Simulation summary

## YGeSbTe₄ (Cm)
r²SCAN results
heat of formation: -0.64 eV per atom